KH [Fm-3m] by DFT (PBE) => unit cell volume (8 atoms) 184.4 Å³
beta-TaNO by DFT (PBEsol) => cell volume V 127.2 Å³, number of formula units Z 4, volume per atom 10.60 Å³
Mg3Sb2 [P-3m1] by r2SCAN-L => unit cell volume (Z = 1) 128.9 Å³
Li3PbSb3Te7 [R3] by r2SCAN meta-GGA => cell volume V (hexagonal axes, Z = 3) 1258 Å³
wurtzite boron monophosphide by DFT (PBEsol) => conventional cell volume (Z = 2) 46.20 Å³, volume per atom 11.55 Å³
Bi2Sb2Te2S [R-3m] by r2SCAN+D4 => conventional cell volume (hexagonal axes, Z = 3) 663.8 Å³
CoNiCu2 [C2/m] by EAM (force field) => conventional cell volume 183.8 Å³, number of formula units Z 4, volume per atom 11.49 Å³
cubic titanium disulphide [Fd-3m] by AM05 => unit cell volume (48 atoms) 901.0 Å³